Computed values

compound, space group, case, method, remark, result, experiment
Fm-3m TaC(100) on R-3m GeSb2Te4(0001), -, -, r²SCAN+rVV10, -, minimum atom–atom distance between film and substrate 3.08 Å, -
Rb2NaCoF6, #71, -, r²SCAN+U, -, density of states effective mass for electrons 16 m_e; electron effective density of states (Nc) at 300 K 1.6e+21 per cm³; energy separation to the next conduction band of the same spin 0.15 eV; valence-band hole effective mass 26 m_e; hole DOS mass mdh 18 m_e; effective valence band density of states (300 K) 2e+21 per cm³, -
MgSbTe2Br, #12, -, DFT-PBEsol, -, hole effective mass mh* harmonically averaged over directions 0.443 m_e; Hill shear modulus 15.08 GPa; VRH Young's modulus 37.73 GPa; isotropic Poisson ratio (VRH) 0.251; longitudinal sound velocity vl (polycrystalline) 2.947 km s⁻¹, -
Cu3(TeO3)Cl3, #2, -, DFT-r2SCAN, -, E_hull 0.0 meV atom⁻¹; atomization energy per atom 3.48 eV/atom; density ρ 4.45 g/cm^3; formation energy per atom including spin-orbit coupling -0.835 eV/atom, -
Sn6S2SeTe3, #12, -, PET-MAD-S 1.6 (machine-learned potential), without LO-TO splitting, top zone-centre optical mode 139 cm⁻¹, -
Al2SiO5, #5, -, DFT-r2SCAN, -, formation energy per atom -2.96 eV/atom, "Al2SiO5 (sillimanite, Pnma): formation enthalpy = -623.7 kcal/mol (291 K)"
VPd14Al, #123, -, DFT-r2SCAN, -, ⟨q_Bader⟩(V) 1.31 e; ⟨q_Bader⟩(Pd) -0.23 e; ⟨q_Bader⟩(Al) 1.87 e, -
paralaurionite (lead chloride hydroxide), -, "S_O center, in the growth that favours it most", r²SCAN+rVV10 with HSE06 band edges, -, formation energy with the Fermi level at midgap 1.81 eV, -